Calculated properties

1. tetragonal TiTaNiCu2 (space group P4/nmm), -1.2% (110) biaxial strain: EAM (force field) (remark: doubtful: it relaxed to a cell whose proportions differ from the given one's by over 8%) volume 13.9 Å³ per atom
2. hexagonal ordered Zr0.75Ti0.25N (space group P-6m2): PBEsol volume 11.2 Å³ per atom
3. triclinic C26H24Cl2N8NiO10S2 (space group P-1): r2SCAN+rVV10 volume 10.2 Å³ per atom
4. tetragonal ordered Sr0.5Ca0.5Au (space group P4/mmm): r2SCAN volume 25.5 Å³ per atom